DFT results

Within DFT-r2SCAN, Na2CaHfSe4 [P2/m] is found to have an electron density of states mass of 1.2 m_e, an effective density of conduction states at 300 K of 3.5e+19 per cm³, a distance to the next conduction band of 1.36 eV, a hole mass of 0.58 m_e, a hole density of states mass of 1.0 m_e and an effective density of valence states at 300 K of 2.6e+19 per cm³.
Within DFT-r2SCAN, a (01-12) slab of Al8Sr14Ge3 [#148] (terminated by a half-occupied layer of Sr, with Al beneath) is found to have a work function of 2.84 eV.
TlCl2Br [#8] was studied in r2SCAN+D3(BJ), where its lowest optical phonon at the zone centre (negative if imaginary) equals 37.06 cm⁻¹.
Within r2SCAN+rVV10 with HSE06 band edges, zinc-blende ZnTe (110) deposited on γ-Sr2GeSe4 (100) is found to have a valence offset (film less substrate) of 0.85 eV and a conduction offset (film less substrate) of 0.25 eV.
ZnMn3N antiperovskite was studied in DFT-r2SCAN, where its density equals 6.62 g/cm³, its energy above competing phases equals -32 meV/atom, its cohesive energy equals 3.56 eV/atom and its states at Fermi level equals 0.37 per eV per atom.
Within DFT-HSE06, LaLi3As2 [#164] is found to have a theoretical band gap of 0.87 eV.
Within DFT-r2SCAN, lutetium scandate (LuScO3) [#185] is found to have a formation energy of -3.81 eV/atom.
K2CaMg5Si8O24H2 [#5] was studied in DFT-r2SCAN, where its quadrupole coupling size (H) equals 0.335 MHz and its highest NQR line (H) equals 0.252 MHz.